Simulation summary

With PBEsol, we obtain for Hf<sub>2</sub>OsSi<sub>2</sub> (space group C2/m) a cell volume (20 atoms) of 326.6 Å³.
Calculations on ordered HgS<sub>0.4</sub>Se<sub>0.6</sub> (space group I-4m2) with r2SCAN yield a cell volume of 562.2 Å³ and a number of atoms in the cell of 20.
Calculations on TaW2Nb (space group F-43m) with r2SCAN yield a cell volume (16 atoms) of 268.6 Å³.
Calculations on Y<sub>6</sub>ZnIn<sub>2</sub> (space group P-62m) with r2SCAN yield a cell volume of 256.9 Å³ and a number of formula units Z of 1.
Calculations on ordered NaAuTe<sub>0.5</sub>Se<sub>0.5</sub> (space group P4mm) with LDA yield a cell volume of 131.0 Å³ and a number of atoms in the cell of 6.
Calculations on Au5Pd (space group P4/mmm) with PBEsol yield a cell volume (6 atoms) of 99.40 Å³.
With MACE-MPA-0 (machine-learned potential), we obtain for AgGaSeTe (space group Cc) a cell volume of 459.1 Å³ and a number of atoms in the cell of 16.
With r2SCAN+rVV10, we obtain for Ti<sub>2</sub>VSiP<sub>5</sub> (space group Pmmn) a cell volume of 247.9 Å³ and a number of formula units Z of 2.
Calculations on K<sub>5</sub>ClI<sub>4</sub> (space group Immm) with PET-MAD-S 1.6 (machine-learned potential) yield a cell volume of 829.7 Å³ and a number of formula units Z of 2.
With PBE, we obtain for TaNb<sub>2</sub>C<sub>3</sub> (space group P-3m1) a cell volume (6 atoms) of 67.51 Å³ and a volume per atom of 11.25 Å³.
With r2SCAN, we obtain for NbMo<sub>2</sub>C<sub>2</sub>N (space group Amm2) a cell volume of 126.6 Å³, a number of atoms in the cell of 12 and a volume per atom of 10.55 Å³.
Calculations on TaCo<sub>4</sub>Ga<sub>3</sub> (space group I4/mmm) with PBEsol yield a cell volume of 193.7 Å³ and a number of atoms in the cell of 16.
Calculations on Pb<sub>3</sub>TeO<sub>4</sub>I<sub>2</sub> (space group Amm2) with r2SCAN yield a cell volume of 455.0 Å³ and a number of formula units Z of 2.
Calculations on SnIF (space group Pmn2<sub>1</sub>) with r2SCAN yield a cell volume (6 atoms) of 171.7 Å³.
With r2SCAN, we obtain for Sc<sub>7</sub>Zr<sub>11</sub>HgB<sub>34</sub>Bi (space group P3m1) a cell volume (Z = 1) of 591.8 Å³.
Calculations on RuCoNi (space group C2/m) with MACE-MPA-0 (machine-learned potential) yield a cell volume (Z = 4) of 144.6 Å³.
Calculations on LiHgAs (space group F-43m) with r2SCAN+rVV10 yield a cell volume of 248.9 Å³ and a number of atoms in the cell of 12.
Calculations on VCrB<sub>2</sub> (space group Amm2) with r2SCAN yield a cell volume of 68.64 Å³ and a number of atoms in the cell of 8.
With SevenNet-0 (machine-learned potential), we obtain for fluorite TiO2 (space group Fm-3m) a cell volume of 112.2 Å³, a number of formula units Z of 4 and a volume per atom of 9.350 Å³.
Calculations on perovskite mercury titanate (space group R-3c) with r2SCAN+rVV10 yield a cell volume (hexagonal axes, 30 atoms) of 339.6 Å³.
Calculations on La<sub>6</sub>Ti<sub>4</sub>TcSb<sub>6</sub>SiO<sub>36</sub> (space group P3) with r2SCAN yield a cell volume of 729.0 Å³ and a number of atoms in the cell of 54.
Calculations on RuW<sub>3</sub>Ni<sub>2</sub>Cu<sub>2</sub>Al<sub>8</sub> (space group Fmmm) with r2SCAN yield a cell volume of 871.5 Å³ and a number of formula units Z of 4.
With GFN1-xTB (tight binding), we obtain for CoIrNi<sub>2</sub>Si<sub>8</sub> (space group R-3m) a cell volume (hexagonal axes) of 538.1 Å³ and a number of atoms in the cell of 36.
Calculations on Fe<sub>3</sub>CrV<sub>4</sub>O<sub>16</sub> (space group C2) with r2SCAN+U yield a cell volume of 577.9 Å³, a number of atoms in the cell of 48 and a volume per atom of 12.04 Å³.